DFT results

MoSeS on Bi2Te3 by r2SCAN+rVV10 with HSE06 band edges (remark: this method failed a lab check: barrier for holes) → hole barrier from the lower sheet into the upper 0.611 eV
brizziite (sodium antimonate), at 600 K by r²SCAN → frequency below which heat is carried (50%) 75 cm-1, frequency below which heat is carried (90%) 174 cm-1
P4Te3 (R-3m, #166), at 1.5 GPa by rVV10 → lowest optical phonon at the zone centre (negative if imaginary) 35.57 cm⁻¹
FeMg4O5 (P-1, #2) by r2SCAN+U → bulk over shear modulus 1.45, longitudinal sound speed 8.90 km/s, transverse sound speed 5.34 km/s, mean sound speed 5.90 km/s, Debye temperature 830 K, minimum lattice thermal conductivity 2.4 W/(m K)
InCs2Cl5 (P4/mmm, #123), -1% uniaxial strain along [100] by HSE06+BSE → binding energy of the lowest direct exciton 1.333 eV, refractive index at 589 nm with excitons 1.794
PtCoGe (F-43m, #216) by PET-OMat-S (machine-learned potential) → lowest optical phonon at the zone centre (negative if imaginary) 183.1 cm⁻¹
ilmenite-type lithium metaarsenate by r²SCAN → calculated least direct gap 4.82 eV
V4NbTi (F-43m, #216) by r²SCAN → volume 14.9 Å³ per atom
Ti8C4O3 (C2/m, #12), neutral V_C center (site 3 of 3), 30-atom cell, from the pure elements by MACE-MPA-0 (machine-learned potential) → formation energy 1.61 eV
Zr7Co2Pd2 (Imm2) by r²SCAN → volume 19.5 Å³ per atom
B2PAs (P-4m2), at 4 GPa by GGA-PBEsol → lowest optical phonon at the zone centre (negative if imaginary) 244.4 cm⁻¹, mean lattice thermal conductivity at 300 K 457.1 W/(m K), lattice thermal conductivity across the c axis at 300 K 490.7 W/(m K), lattice thermal conductivity along the c axis at 300 K 390.1 W/(m K), mean lattice thermal conductivity at 300 K with a single isotope of each element 497.0 W/(m K)
SnAgAuPd (I-4m2, #119) by r²SCAN → lowest optical phonon at the zone centre (negative if imaginary) 82.37 cm⁻¹
LiInPu2Cl8 (P2/m) by r2SCAN+rVV10 → energy above hull 103 meV/atom, cohesive energy 3.94 eV/atom, density 4.28 g/cm³, formation energy with spin-orbit coupling -2.077 eV/atom
RhCa3NaO6 (R-3c, #167) by r2SCAN shifted to the HSE06 gap → calculated onset above band gap 0.04 eV, onset of direct absorption at 10 per μm 1.42 eV, efficiency of an ideal solar cell 0.5 μm thick by direct absorption 31.9 %
In3Mg2Ca (P6_3/mmc, #194) by r²SCAN → electrons per atom (filled shells, In 5s) 1.5, band centre from the Fermi level (filled shells, In 5s) -5.34 eV, electrons per atom (filled shells, In 5p) 2.7, band centre from the Fermi level (filled shells, In 5p) -2.51 eV
IrNiBa2O6 (Fm-3m, #225) by r2SCAN+U and HSE06 → strongest infrared line 573 cm-1, strongest infrared line's intensity 4970 km/mol, total infrared intensity 9621 km/mol, highest polar longitudinal frequency 690 cm-1